Calculated properties

crystal  symmetry  functional  result
Ni₁₂Pt₃Zn  P4/mmm, tetragonal  DFT (r2SCAN)  ħω_p 4.88 eV; vF,rms 3.28 ×10⁵ m/s; bulk resistivity × electron mean free path 9.58 ×10⁻¹⁶ Ω m²; minimum plasma energy ħω_p 4.30 eV; maximum plasma frequency 5.14 eV; best-axis ρλ 8.17 ×10⁻¹⁶ Ω m²
BaMg2Zr2O7  I4/mmm  DFT (r2SCAN)  shear elastic modulus 94.3 GPa; tensile modulus 236 GPa; Poisson ratio (ν) 0.25; density 5.17 g/cm^3; B 155 GPa; elastic anisotropy index Aᵁ 0.12
Y₂Ga₂Sn  Cmmm, orthorhombic  DFT (r2SCAN)  ρ × λ (worst axis) 23.4 ×10⁻¹⁶ Ω m²
Au₅In₂Ge₂  C2/m, monoclinic  DFT (r2SCAN)  formation enthalpy -0.05 eV atom⁻¹